According to r2SCAN+rVV10, KCu4S3 (space group Cmcm) has a volume of the conventional unit cell of 578.9 Å³ and a number of formula units Z of 4.